orthorhombic Fe₃Al₂Si₄ (010)/orthorhombic Sr₃GeO (100) interface / r²SCAN+rVV10 / d_min (film–substrate) 2.55 Å